When Ba3Au3In8 in Immm, orthorhombic is calculated with r²SCAN, the permittivity at 633 nm (ε1) is -3.1 and the permittivity at 633 nm (ε2) is 26.
When La2Y2Rh3 in I213, cubic is calculated with r²SCAN, the permittivity at 633 nm (ε1) is 7.7 and the permittivity at 633 nm (ε2) is 22.
When Nb2AuC in R3m, rhombohedral is calculated with r²SCAN, the permittivity at 633 nm (ε1) is -0.21 and the permittivity at 633 nm (ε2) is 21.
We ran r²SCAN on ZrNb2Al in P4/mmm, tetragonal and found that its permittivity at 633 nm (ε1) is -0.02 and its permittivity at 633 nm (ε2) is 29.